Calculated properties

C22H28I2N4O2PtS2 (P-1, no. 2)
functional: r2SCAN+rVV10
Pt–S nearest-neighbor distance: 2.32 angstrom
Pt–I nearest-neighbor distance: 2.63 angstrom

film of Hf2S(10-12) on MgWO4(11-1)
functional: r2SCAN+rVV10
remark: this method failed a lab check: work of separation
work of separation: 3.19 J/m^2

ZrAuZn11 (C2/m, no. 12)
functional: r²SCAN
real permittivity ε′ at 633 nm: -0.54
imaginary part of the dielectric function at 633 nm: 25

orthorhombic perovskite BaTiO3(010)/PbF2(110)
functional: r2SCAN+rVV10 with HSE06 band edges
ΔEv (BaTiO3 relative to PbF2): 1.42 eV

Fe13Ir3 (Amm2, no. 38)
functional: r2SCAN + SOC
MAE per unit volume: 2.96 MJ/m³
magnetic anisotropy ΔE: 0.28 meV per magnetic atom
magnetic anisotropy field HK: 3.3 T
magnetic hardness parameter √(K/(μ₀M_s²)): 0.86
BH_max limit: 1006 kJ/m³
spin magnetisation: 2.25 T

omega-tungsten diboride, p-type conduction
functional: r2SCAN + SOC
remark: The undoped crystal's own electrons and holes change the coefficient by 10 μV/K or more up to 10²¹ per cm³ at 300 K, up to 10²¹ at 600 K and up to 10²¹ at 900 K, and the second set's often at heavier doping and lower temperature too. Those values, of which some even have their sign reversed, hang on the overlap, and on giving electrons and holes the same relaxation time. r2SCAN can close a real gap
thermoelectric power (TEP) at 600 K with doping of 1e+18 per cubic centimetre: -5 uV/K
thermoelectric power (TEP) at 600 K with doping of 1e+19 per cubic centimetre: -5 uV/K
thermoelectric power (TEP) at 600 K with doping of 1e+20 per cubic centimetre: -5 uV/K

Mg4AuSn (R-3m, no. 166)
functional: r²SCAN
bulk modulus B0: 51 GPa

magnesium zirconate (R3c, no. 161)
functional: r²SCAN
powder d_eff: 3.56 pm/V
maximum SHG coefficient d for parallel pump and harmonic polarizations: 7.97 pm/V
Miller δ: 0.130 pm/V